DFT results

At the optB88-vdW level, HfZn in Pm-3m shows a unit-cell volume (2 atoms) of 36.04 Å³ and a volume per atom of 18.02 Å³.

According to LDA, Pb2CdSnTe4 in R-3m has a unit-cell volume (hexagonal axes, Z = 3) of 730.9 Å³.